Calculated properties

a learned potential predicts that amorphous silicon-arsenic-selenium-sulfur (8 at.% Si, 39 at.% As, 35 at.% Se and 18 at.% S) has a density of 3.621 g/cm³, a number density of 33.615 atoms/nm³ and a mean coordination of 2.557.
r2SCAN gives tetragonal zirconium iron cobalt phosphide (ZrFeCoP2) [I-4m2] a states at the Fermi level of 0.48 per eV per atom.
r²SCAN+rVV10 with HSE06 band edges predicts that Al_Sn in tetragonal ordered MgSn0.5Si0.5As2 [I-4] has a transition level above valence band (0/-1) of 0.04 eV and a transition level below conduction band (0/-1) of 1.85 eV.
Stillinger-Weber (force field) gives tetragonal ordered HgS0.4Se0.6 [I-4m2] an elastic constant C44 of 25.10 GPa, a Poisson's ratio (Hill average) of 0.340, a longitudinal speed of sound in a polycrystal of 3.255 km/s, a transverse speed of sound in a polycrystal of 1.604 km/s and an elastic Debye temperature of 179.0 K.
r²SCAN+D3(BJ)-ATM predicts that C2MgN2Se2 [P21/c] has a hole mass (harmonic mean over directions) of 1.424 m_e.
r2SCAN predicts that rhombohedral magnesium rhodium ruthenium oxide (MgRh2RuO6) [R3] has an energy above hull of 40 meV/atom, a cohesive energy of 4.96 eV/atom and a density of 6.76 g/cm³.
r²SCAN+rVV10 predicts that CaSn2Sb [P4/mmm] has a unscreened plasma energy of free electrons of 7.17 eV, a least unscreened plasma energy over polarisations of 6.29 eV, a lowest plasmon of 13.61 eV, a plasmonic quality −ε1/ε2 at 633 nm of 1.2, a sunlight absorbed by an opaque piece of 20 % and a daylight through a 10 nm film of 19 %.
r²SCAN+rVV10 with HSE06 band edges gives S_i in 2H-MoS2 [P6_3/mmc] (in the growth that favours it most) (remark: further charges may be stable) a formation energy with Fermi level at valence band top (charge 0) of 3.03 eV, a formation energy with Fermi level at valence band top (charge -1) of 5.09 eV and a formation energy with Fermi level at valence band top (charge -2) of 6.33 eV.